DFT results

Within r²SCAN with HSE06 band edges, the O vacancy in hexagonal perovskite Ba<sub>3</sub>MgSb<sub>2</sub>O<sub>9</sub> (6h site at (0.52, 0.04, 0.25), under the most favorable growth conditions for the defect) is found to have an energy of formation for net charge +2 with the electron chemical potential at the VBM of -3.42 eV, an energy of formation for net charge +1 with the electron chemical potential at the VBM of -0.86 eV, an energy of formation for net charge 0 with the electron chemical potential at the VBM of 1.77 eV, an energy of formation for net charge -1 with the electron chemical potential at the VBM of 5.81 eV and an energy of formation for net charge -2 with the electron chemical potential at the VBM of 9.94 eV. Mg on the Sn site in tetragonal Mg<sub>2</sub>SnSiAs<sub>4</sub> (I-4, #82) (optimal growth conditions for forming the defect) was studied in r²SCAN+rVV10 with HSE06 band edges (remark: further charges may be stable), where its energy of formation for net charge -1 with the electron chemical potential at the VBM equals 2.33 eV and its energy of formation for net charge -2 with the electron chemical potential at the VBM equals 3.09 eV.